Calculated properties

We ran PET-OMat-S (machine-learned potential) on Ni$_{3}$Ag$_{6}$Sb$_{2}$ (space group No. 12) and found that its unit cell volume (22 atoms) is 370.4 Å³.
We ran CHGNet 0.3.0 (machine-learned potential) on KMo$_{3}$S$_{3}$ (space group No. 176) and found that its volume of the unit cell is 307.9 Å³ and its number of atoms in the cell is 14.
We ran r2SCAN meta-GGA on TaW$_{2}$ (space group No. 164) and found that its unit cell volume (3 atoms) is 49.38 Å³.
We ran DFT (PBEsol) on NaLuTe$_{2}$ (space group No. 166) and found that its unit-cell volume (hexagonal axes, Z = 3) is 356.1 Å³.
We ran DFT (PBEsol) on Ir2Pt2GeSi3 (space group Pm) and found that its volume of the unit cell is 118.2 Å³ and its number of formula units Z is 1.
We ran PET-OMat-S (machine-learned potential) on InFeGaF6 (space group C2) and found that its volume of the unit cell (Z = 2) is 305.5 Å³ and its volume per atom is 16.97 Å³.
When SbB$_{3}$N$_{3}$ (space group No. 147) is calculated with r2SCAN+rVV10, the conventional cell volume (14 atoms) is 193.6 Å³.
When SiZrTi2O8 (space group P422) is calculated with CHGNet 0.3.0 (machine-learned potential), the cell volume (12 atoms) is 118.2 Å³.
When HfWN$_{2}$ (space group No. 187) is calculated with PET-OMat-S (machine-learned potential), the unit cell volume is 43.37 Å³ and the number of atoms in the cell is 4.
When chalcopyrite LiInTe$_{2}$ is calculated with DFT-LDA, the unit cell volume is 505.3 Å³, the number of formula units Z is 4 and the volume per atom is 31.58 Å³.
We ran r2SCAN meta-GGA on Y$_{2}$Rh (space group No. 139) and found that its volume of the conventional unit cell (6 atoms) is 152.1 Å³ and its volume per atom is 25.35 Å³.
We ran MACE-MPA-0 (machine-learned potential) on Hf$_{2}$ZrGeO$_{8}$ (space group No. 38) and found that its cell volume (Z = 2) is 270.5 Å³ and its volume per atom is 11.27 Å³.
When SrAg$_{2}$SiSSe$_{3}$ (space group No. 1) is calculated with MACE-MPA-0 (machine-learned potential), the unit-cell volume is 195.5 Å³ and the number of formula units Z is 1.
When LaLuTa2O8 (space group C2) is calculated with MACE-MPA-0+D3(BJ) (machine-learned potential), the volume of the conventional unit cell is 305.7 Å³ and the number of atoms in the cell is 24.
When Li$_{4}$CuPBrCl (space group No. 44) is calculated with PET-OMat-S (machine-learned potential), the volume of the conventional unit cell is 343.3 Å³ and the number of atoms in the cell is 16.
When Cs$_{2}$SiCl$_{2}$F$_{4}$ (space group No. 139) is calculated with DFT-LDA, the cell volume V is 362.0 Å³, the number of atoms in the cell is 18 and the volume per atom is 20.11 Å³.